Calculated properties

Task: estimate the vdW-DF2 result for Zn4S3Te in P-4m2.
Answer: unit cell volume 192.4 Å³, number of atoms in the cell 8 and volume per atom 24.05 Å³

Task: estimate the SevenNet-l3i5 (machine-learned potential) result for Sc3S2 (scandium sulfide) in R-3m.
Answer: unit cell volume (hexagonal axes, 15 atoms) 290.5 Å³

Q: What does optB88-vdW give for CsCl-type SiRu?
A: The unit cell volume is 25.70 Å³, the number of atoms in the cell is 2 and the volume per atom is 12.85 Å³.

Q: What does optB86b-vdW give for intermetallic CaAg in Cmcm?
A: The unit cell volume is 208.3 Å³ and the number of atoms in the cell is 8.

Task: estimate the DFT-r2SCAN result for RbTlC4O4 in Cm.
Answer: unit cell volume 328.0 Å³ and number of formula units Z 2

Q: What does DFT-r2SCAN give for intermetallic HfCo3 in Pm-3m?
A: The unit cell volume is 50.53 Å³ and the number of atoms in the cell is 4.

Q: What does DFT (LDA) give for Li2InAlSe2S2 in C2?
A: The unit cell volume is 348.9 Å³, the number of atoms in the cell is 16 and the volume per atom is 21.81 Å³.

Q: What does GAM give for Hf4ZrTiSn2 in I4/mmm?
A: The unit cell volume is 340.8 Å³ and the number of atoms in the cell is 16.